Crystal & Symmetry & Functional & Remark & Pugh's ductility index (B/G) & P-wave velocity VP [km s⁻¹] & Transverse sound velocity [km s⁻¹] & Mean acoustic wave velocity [km s⁻¹] & Debye characteristic temperature [K] & Minimum lattice contribution to the thermal conductivity [W m-1 K-1] \\
\hline
SrTi2Bi2O & No. 123 & r²SCAN & metallic, and in good metals electrons carry most of the heat & 2.45 & 3.79 & 1.95 & 2.18 & 228 & 0.53 \\
TiCoC & P-62m & r²SCAN & metallic, and in good metals electrons carry most of the heat & 1.58 & 8.60 & 5.04 & 5.59 & 784 & 2.3 \\
MgHfIrPd & No. 216 & r²SCAN & metallic, and in good metals electrons carry most of the heat & 4.09 & 4.21 & 1.81 & 2.04 & 239 & 0.67 \\
Ba4Y2Cu6O13 & No. 69 & r²SCAN & - & 2.10 & 5.36 & 2.89 & 3.22 & 398 & 1.1 \\
Y3Pt2Ga4 & No. 12 & r²SCAN & metallic, and in good metals electrons carry most of the heat & 1.91 & 4.42 & 2.45 & 2.73 & 300 & 0.70 \\
CuNiS4 & No. 15 & r²SCAN+rVV10 & - & 1.53 & 4.25 & 2.51 & 2.78 & 317 & 0.76 \\
Gd3TaO7 & No. 63 & r²SCAN & - & 1.67 & 5.57 & 3.21 & 3.57 & 446 & 1.2 \\
Sr2Ag3In2 & No. 63 & r²SCAN & metallic, and in good metals electrons carry most of the heat & 2.55 & 3.35 & 1.70 & 1.91 & 190 & 0.42 \\
HfTi3Al3 & No. 176 & r²SCAN & metallic, and in good metals electrons carry most of the heat & 1.73 & 6.13 & 3.50 & 3.89 & 451 & 1.1 \\
Ca2RhIr3Ge4 & P-4m2 & r²SCAN & metallic, and in good metals electrons carry most of the heat & 3.63 & 4.50 & 2.02 & 2.28 & 259 & 0.69 \\
NaSrFeF6 & No. 19 & r²SCAN+U & - & 2.31 & 4.31 & 2.25 & 2.52 & 309 & 0.83 \\
PdTi2S4 & No. 227 & r²SCAN & metallic, and in good metals electrons carry most of the heat & 3.58 & 5.87 & 2.65 & 2.99 & 337 & 0.89 \\
Fe2TaTe3 & No. 11 & r²SCAN+rVV10 & metallic, and in good metals electrons carry most of the heat & 1.51 & 2.80 & 1.66 & 1.84 & 190 & 0.41 \\
Ca3MnO4 & No. 12 & r²SCAN+U & - & 1.68 & 7.67 & 4.42 & 4.91 & 621 & 1.7 \\
Pt5GaAs & No. 123 & r²SCAN & metallic, and in good metals electrons carry most of the heat & 3.27 & 4.25 & 1.98 & 2.23 & 265 & 0.73 \\
C8H15AlN4O8P2 & No. 2 & r²SCAN+rVV10 & - & 2.52 & 4.46 & 2.27 & 2.55 & 358 & 1.1 \\
C8H8N2Na2O14U & No. 2 & r²SCAN+U & - & 1.91 & 4.04 & 2.24 & 2.50 & 340 & 0.99 \\
Sc2TiInC & P4/mmm & r²SCAN & metallic, and in good metals electrons carry most of the heat & 1.24 & 6.96 & 4.34 & 4.78 & 549 & 1.3 \\
CH4N6 & No. 14 & r²SCAN+rVV10 & - & 2.52 & 4.26 & 2.17 & 2.43 & 349 & 1.1 \\
Fe6Ga5 & No. 12 & r²SCAN & metallic, and in good metals electrons carry most of the heat & 2.04 & 5.34 & 2.90 & 3.24 & 408 & 1.1 \\
ThCuPO & No. 129 & r²SCAN & metallic, and in good metals electrons carry most of the heat & 1.81 & 5.29 & 2.98 & 3.32 & 394 & 1.0 \\
TaRuIrGa & I-4m2 & r²SCAN & metallic, and in good metals electrons carry most of the heat & 2.40 & 5.22 & 2.70 & 3.02 & 366 & 0.98 \\
YPd4 & No. 87 & r²SCAN & metallic, and in good metals electrons carry most of the heat & 3.49 & 4.37 & 1.99 & 2.24 & 260 & 0.70 \\
Ni4Au3 & No. 139 & r²SCAN & metallic, and in good metals electrons carry most of the heat & 4.59 & 3.96 & 1.63 & 1.84 & 230 & 0.70 \\
Nb5GaAs2 & I4/mcm & r²SCAN & metallic, and in good metals electrons carry most of the heat & 1.83 & 6.20 & 3.48 & 3.88 & 453 & 1.1 \\
Cs2TaCl6 & No. 225 & r²SCAN+rVV10 & - & 3.30 & 2.34 & 1.09 & 1.22 & 118 & 0.26 \\
RhTaO4 & No. 109 & r²SCAN & - & 2.65 & 6.61 & 3.31 & 3.71 & 494 & 1.5 \\
CaPb2I6 & No. 166 & r²SCAN+rVV10 & - & 1.98 & 2.10 & 1.15 & 1.29 & 110 & 0.20 \\
Sc3Mg2Ga4 & No. 12 & r²SCAN & metallic, and in good metals electrons carry most of the heat & 1.51 & 5.47 & 3.24 & 3.59 & 401 & 0.94 \\
ZrPo & P63/mmc & r²SCAN & metallic, and in good metals electrons carry most of the heat & 1.70 & 4.01 & 2.31 & 2.56 & 257 & 0.54 \\
Sc5Ir4Zn & P4/mmm & r²SCAN & metallic, and in good metals electrons carry most of the heat & 1.89 & 4.93 & 2.75 & 3.06 & 355 & 0.88 \\
Ca2YAg2 & P4/mbm & r²SCAN & metallic, and in good metals electrons carry most of the heat & 2.27 & 3.84 & 2.02 & 2.26 & 222 & 0.48 \\